Simulation summary

| Compound | Space group | Functional | Opposite-spin valence band edge below the VBM [eV] | Fully spin-polarised energy range at the bottom of the conduction band [eV] |
|---|---|---|---|---|
| CaPu(PO$_{4}$)$_{2}$ | C2/m | r2SCAN+U | 0.13 | 0.94 |
| C$_{16}$H$_{26}$Cl$_{2}$CoN$_{2}$O$_{2}$ | P$\bar{1}$ | r2SCAN+rVV10 | 0.05 | 1.64 |
| double perovskite NiMnSc$_{2}$O$_{6}$ | - | r2SCAN+U | 0.51 | 0.65 |
| Pa$_{2}$I$_{8}$Cl | C2/m | r2SCAN+rVV10 | 0.99 | 0.58 |
| MgInTiCl6 | Cc | r2SCAN+U+rVV10 | 0.13 | 0.62 |
| Ni$_{2}$V$_{4}$O$_{9}$ | Cc | r2SCAN+U | 1.41 | 0.96 |
| Cm3Si2S8I | C2/c | r²SCAN | 0.04 | 0.03 |
| KBa$_{4}$Np$_{3}$O$_{12}$ | R$\bar{3}$ | r2SCAN+U | 1.45 | 0.47 |
| MgMn$_{2}$(PO$_{4}$)$_{2}$F$_{2}$ | P1 | r2SCAN+U | 0.86 | 2.04 |
| LiIn2VCl5 | Cmc21 | r2SCAN+U+rVV10 | 0.53 | 0.00 |
| CuMnBr$_{6}$ | C2/m | r2SCAN+U+rVV10 | 0.02 | 2.38 |